orthorhombic Rh6ZnPt in Cmmm | HSE06 | cell volume (16 atoms): 219.2 Å³
Hf3SiO8 in Immm | optB88-vdW | cell volume: 271.4 Å³ | number of formula units Z: 2 | volume per atom: 11.31 Å³
TaRePb2Si2 in C2/m | PBEsol | cell volume: 212.1 Å³ | number of formula units Z: 2 | volume per atom: 17.68 Å³
hexagonal Zr3Ti3Sn2 in P-6m2 | PBEsol | cell volume (8 atoms): 156.0 Å³
monoclinic YInGa2Al2N6 in Cm | PBEsol | cell volume (Z = 2): 305.2 Å³
HfZr3Se8 in P-4m2 | PBE | cell volume: 290.1 Å³ | number of formula units Z: 1 | volume per atom: 24.17 Å³
cubic La2TiNiO6 in Fm-3m | PBEsol | cell volume (Z = 4): 464.3 Å³ | volume per atom: 11.61 Å³
orthorhombic indium orthotantalate (InTaO4) in Cmmm | LDA | cell volume: 145.2 Å³ | number of atoms in the cell: 12